1. CdTe(100) [F-43m]/KBr(100) [Fm-3m] heterojunction: r2SCAN+rVV10 with HSE06 band edges valence band offset ΔEv (positive if lower in KBr) 2.51 eV, conduction band offset ΔEc (positive if lower in KBr) -1.71 eV
2. Ag2BaGeS4(001) [I-42m]/SnO2(100) [P42/mnm] heterojunction: r2SCAN+rVV10 with HSE06 band edges valence band offset ΔEv (positive if lower in SnO2) 3.04 eV, conduction band offset ΔEc (positive if lower in SnO2) 1.81 eV
3. GaSb(100) [F-43m]/MgSiAs2(101) [I-42d] heterojunction: r2SCAN+rVV10 with HSE06 band edges valence band offset ΔEv (positive if lower in MgSiAs2) 1.04 eV, conduction band offset ΔEc (positive if lower in MgSiAs2) -0.10 eV
4. Pnnm FeAs2(001) on Pnma LaYO3(110): r2SCAN+rVV10 with HSE06 band edges valence band offset ΔEv (positive if lower in LaYO3) 2.80 eV, conduction band offset ΔEc (positive if lower in LaYO3) -2.23 eV
5. PbTiO3(100) [P4mm]/BaTiO3(100) [Amm2] heterojunction: r2SCAN+rVV10 with HSE06 band edges valence band offset ΔEv (positive if lower in BaTiO3) 0.847 eV, conduction band offset ΔEc (positive if lower in BaTiO3) 0.189 eV
6. TiS2(0001) [P-3m1]/Ga2O3(100) [C2/m] heterojunction: r2SCAN+rVV10 with HSE06 band edges valence band offset ΔEv (positive if lower in Ga2O3) 1.69 eV, conduction band offset ΔEc (positive if lower in Ga2O3) -1.86 eV
7. Nb2O5(100) [C2/c]/LiBr(110) [Fm-3m] heterojunction: r2SCAN+rVV10 with HSE06 band edges valence band offset ΔEv (positive if lower in LiBr) -1.89 eV, conduction band offset ΔEc (positive if lower in LiBr) -3.92 eV
8. Ca4P2O(110) [I4/mmm]/CuGaS2(101) [I-42d] heterojunction: r2SCAN+rVV10 with HSE06 band edges valence band offset ΔEv (positive if lower in CuGaS2) 1.08 eV, conduction band offset ΔEc (positive if lower in CuGaS2) 0.928 eV
9. SrHfO3(001) [Pnma]/Si3N4(10-10) [P31c] heterojunction: r2SCAN+rVV10 with HSE06 band edges valence band offset ΔEv (positive if lower in Si3N4) -2.37 eV, conduction band offset ΔEc (positive if lower in Si3N4) -2.77 eV
10. InP(110) [F-43m]/MgH2(110) [P42/mnm] heterojunction: r2SCAN+rVV10 with HSE06 band edges valence band offset ΔEv (positive if lower in MgH2) 2.16 eV, conduction band offset ΔEc (positive if lower in MgH2) -1.34 eV
11. SnO2(110) [P42/mnm]/Mg2Si(110) [Fm-3m] heterojunction: r2SCAN+rVV10 with HSE06 band edges valence band offset ΔEv (positive if lower in Mg2Si) -3.52 eV, conduction band offset ΔEc (positive if lower in Mg2Si) -1.20 eV
12. CdTe(110) [F-43m]/HgCdTe2(100) [P-4m2] [zincblende (110)] heterojunction, fit 4: r2SCAN+rVV10 with HSE06 band edges (remark: this method missed its lab check) valence band offset ΔEv (positive if lower in HgCdTe2) -0.28 eV, conduction band offset ΔEc (positive if lower in HgCdTe2) 0.58 eV
13. CuInTe2(110) [I-42d]/BP(110) [F-43m] heterojunction: r2SCAN+rVV10 with HSE06 band edges valence band offset ΔEv (positive if lower in BP) 0.32 eV, conduction band offset ΔEc (positive if lower in BP) -0.79 eV
14. Ca2SiO4(010) [Pnma]/CuBSe2(101) [I-42d] heterojunction: r2SCAN+rVV10 with HSE06 band edges valence band offset ΔEv (positive if lower in CuBSe2) -3.88 eV, conduction band offset ΔEc (positive if lower in CuBSe2) -0.30 eV
15. InP(110) [F-43m]/CdSe(110) [F-43m] heterojunction, fit 2: r2SCAN+rVV10 with dielectric-dependent hybrid r2SCAN band edges (remark: this method missed its lab check) valence band offset ΔEv (positive if lower in CdSe) 0.61 eV, conduction band offset ΔEc (positive if lower in CdSe) 0.39 eV
16. BN(0001) [P63/mmc]/Mg2Si(111) [Fm-3m] heterojunction: r2SCAN+rVV10 with HSE06 band edges valence band offset ΔEv (positive if lower in Mg2Si) -3.71 eV, conduction band offset ΔEc (positive if lower in Mg2Si) 1.27 eV
17. Th3N4(0001) [R-3m]/SiSe2(100) [Ibam] heterojunction: r2SCAN+rVV10 with HSE06 band edges valence band offset ΔEv (positive if lower in SiSe2) 1.53 eV, conduction band offset ΔEc (positive if lower in SiSe2) 1.11 eV
18. AlSb(100) [F-43m]/SrSe(100) [Fm-3m] heterojunction: r2SCAN+rVV10 with HSE06 band edges valence band offset ΔEv (positive if lower in SrSe) 1.77 eV, conduction band offset ΔEc (positive if lower in SrSe) 0.385 eV
19. ZnPdF6(0001) [R-3]/MgCN2(01-12) [R-3m] heterojunction: r2SCAN+rVV10 with HSE06 band edges valence band offset ΔEv (positive if lower in MgCN2) -2.82 eV, conduction band offset ΔEc (positive if lower in MgCN2) -3.95 eV
20. HfO2(10-1) [P21/c]/MgGeN2(100) [Pna21] heterojunction: r2SCAN+rVV10 with HSE06 band edges valence band offset ΔEv (positive if lower in MgGeN2) -0.855 eV, conduction band offset ΔEc (positive if lower in MgGeN2) 0.644 eV
21. CdSe(111)A [F-43m]/B(10-11) [R-3m] heterojunction: r2SCAN+rVV10 with HSE06 band edges valence band offset ΔEv (positive if lower in B) -1.18 eV, conduction band offset ΔEc (positive if lower in B) -1.84 eV
22. Fm-3m NaI(100) on I4/mmm Ca4P2O(001): r2SCAN+rVV10 with HSE06 band edges valence band offset ΔEv (positive if lower in Ca4P2O) -1.56 eV, conduction band offset ΔEc (positive if lower in Ca4P2O) 0.869 eV
23. ZnGa2O4(111) [Fd-3m]/InGa3N4(010) [Cm] [wurtzite (11-20)] heterojunction: r2SCAN+rVV10 with HSE06 band edges valence band offset ΔEv (positive if lower in InGa3N4) -1.29 eV, conduction band offset ΔEc (positive if lower in InGa3N4) 0.945 eV
24. C2/m BiS2(110) on P63/mmc MoS2(0001): r2SCAN+rVV10 with HSE06 band edges valence band offset ΔEv (positive if lower in MoS2) 0.343 eV, conduction band offset ΔEc (positive if lower in MoS2) 0.323 eV
25. HfS2(0001) [P-3m1]/CrSBr(001) [Pmmn] heterojunction: r2SCAN+rVV10 with HSE06 band edges valence band offset ΔEv (positive if lower in CrSBr) 0.156 eV, conduction band offset ΔEc (positive if lower in CrSBr) 0.269 eV
26. SnO(001) [P4/nmm]/KLaO2(10-14) [R-3m] heterojunction: r2SCAN+rVV10 with HSE06 band edges valence band offset ΔEv (positive if lower in KLaO2) 0.61 eV, conduction band offset ΔEc (positive if lower in KLaO2) -4.27 eV
27. HfS2(0001) [P-3m1]/Al2O3(0001) [R-3c] heterojunction: r2SCAN+rVV10 with HSE06 band edges valence band offset ΔEv (positive if lower in Al2O3) 0.52 eV, conduction band offset ΔEc (positive if lower in Al2O3) -5.83 eV
28. GaP(100) [F-43m]/Sr2ZnN2(001) [I4/mmm] heterojunction: r2SCAN+rVV10 with HSE06 band edges valence band offset ΔEv (positive if lower in Sr2ZnN2) -0.03 eV, conduction band offset ΔEc (positive if lower in Sr2ZnN2) 0.57 eV
29. Si3N4(10-10) [P31c]/ZnSnO3(11-20) [R3c] heterojunction: r2SCAN+rVV10 with HSE06 band edges valence band offset ΔEv (positive if lower in ZnSnO3) 1.67 eV, conduction band offset ΔEc (positive if lower in ZnSnO3) 4.66 eV
30. F-43m ScNiSb(110) on F-43m YNiSb(110): r2SCAN+rVV10 with HSE06 band edges valence band offset ΔEv (positive if lower in YNiSb) 0.148 eV, conduction band offset ΔEc (positive if lower in YNiSb) 0.108 eV
31. Sr2Si(100) [Pnma]/Zr3GeO8(001) [I-42m] heterojunction: r2SCAN+rVV10 with HSE06 band edges valence band offset ΔEv (positive if lower in Zr3GeO8) 4.84 eV, conduction band offset ΔEc (positive if lower in Zr3GeO8) -0.08 eV
32. HfGeTe4(010) [Cmc21]/Sb2Se3(100) [Pnma] heterojunction: r2SCAN+rVV10 with HSE06 band edges valence band offset ΔEv (positive if lower in Sb2Se3) 0.75 eV, conduction band offset ΔEc (positive if lower in Sb2Se3) 0.06 eV